Calculated properties

Crystal	Symmetry	Method	Formation energy [eV/atom]
CaNa<sub>2</sub>SiSe<sub>4</sub>	I-42m	MACE-MPA-0 (machine-learned potential)	-1.12